DFT results

Q: What does r2SCAN+rVV10 with HSE06 band edges give for a hexagonal BeO(10-10)/cubic InAs(110) stack, lattice match 2?
A: The E_v(BeO) - E_v(InAs) is -3.64 eV and the E_c(BeO) - E_c(InAs) is 5.66 eV.